{"compound": "Ga2B4P6O24", "space_group": "#81", "system": "temperature: 300", "method": "Boltzmann equation in r2SCAN", "mean width of the phonons, as a share of their frequency, in r2SCAN at 300 K [%]": 1.2, "share of the lattice thermal conductivity that is tunnelling between modes at 300 K by the Boltzmann equation in r2SCAN [%]": 6}